First-principles data

Formula	Symmetry	Theory	Result
PdPt3	P63/mmc	PBEsol	logarithmic mean energy of the phonons that couple 11.0 meV; London penetration depth without defects 38 nm; coherence length without defects 156 nm; spread of the superconducting gap over the Fermi surface 60 %; product of λ and the phonons' mean square energy 102 meV²
Mo3B2	P4/mbm	PBEsol	logarithmic mean energy of the phonons that couple 26.6 meV; London penetration depth without defects 44 nm; coherence length without defects 91 nm; spread of the superconducting gap over the Fermi surface 27 %; product of λ and the phonons' mean square energy 681 meV²
TaHgPbBi	P4/nmm	PBEsol	logarithmic mean energy of the phonons that couple 5.4 meV; London penetration depth without defects 77 nm; coherence length without defects 90 nm; spread of the superconducting gap over the Fermi surface 31 %; product of λ and the phonons' mean square energy 74 meV²
Ba$_3$Pd$_2$	R3m	PBEsol	logarithmic mean energy of the phonons that couple 4.8 meV; product of λ and the phonons' mean square energy 7 meV²
Ca$_2$Cu$_2$Ga	Immm	PBEsol	logarithmic mean energy of the phonons that couple 13.3 meV; product of λ and the phonons' mean square energy 73 meV²
Li2BeGe	P63/mmc	PBEsol	logarithmic mean energy of the phonons that couple 35.5 meV; product of λ and the phonons' mean square energy 520 meV²
Pt$_3$Bi$_2$	R$\bar{3}$m	PBEsol	logarithmic mean energy of the phonons that couple 8.3 meV; product of λ and the phonons' mean square energy 37 meV²
LiHg$_2$	P6/mmm	PBEsol	logarithmic mean energy of the phonons that couple 2.0 meV; London penetration depth without defects 45 nm; coherence length without defects 164 nm; spread of the superconducting gap over the Fermi surface 45 %; product of λ and the phonons' mean square energy 82 meV²
Sr$_2$GaGe	Amm2	PBEsol	logarithmic mean energy of the phonons that couple 10.7 meV; product of λ and the phonons' mean square energy 41 meV²
CaPtP	P-6m2	PBEsol	logarithmic mean energy of the phonons that couple 14.7 meV; London penetration depth without defects 46 nm; coherence length without defects 281 nm; spread of the superconducting gap over the Fermi surface 28 %; product of λ and the phonons' mean square energy 227 meV²
Th$_2$Cu	I4/mcm	PBEsol	logarithmic mean energy of the phonons that couple 8.4 meV; London penetration depth without defects 60 nm; coherence length without defects 96 nm; spread of the superconducting gap over the Fermi surface 23 %; product of λ and the phonons' mean square energy 69 meV²
LiCa	Pm$\bar{3}$m	PBEsol	logarithmic mean energy of the phonons that couple 18.1 meV; product of λ and the phonons' mean square energy 95 meV²; thermodynamic critical field at 0 K 0 mT
LaIr$_2$Ge$_2$	I4/mmm	PBEsol	logarithmic mean energy of the phonons that couple 14.0 meV; product of λ and the phonons' mean square energy 75 meV²
NaSn$_2$	P6/mmm	PBEsol	logarithmic mean energy of the phonons that couple 8.3 meV; London penetration depth without defects 43 nm; coherence length without defects 341 nm; spread of the superconducting gap over the Fermi surface 35 %; product of λ and the phonons' mean square energy 71 meV²; thermodynamic critical field at 0 K 17 mT
LaRu$_2$P$_2$	I4/mmm	PBEsol	logarithmic mean energy of the phonons that couple 12.6 meV; London penetration depth without defects 57 nm; coherence length without defects 150 nm; spread of the superconducting gap over the Fermi surface 119 %; product of λ and the phonons' mean square energy 280 meV²
LaRhGeSi	Cmcm	PBEsol	logarithmic mean energy of the phonons that couple 12.7 meV; London penetration depth without defects 55 nm; coherence length without defects 185 nm; spread of the superconducting gap over the Fermi surface 29 %; product of λ and the phonons' mean square energy 192 meV²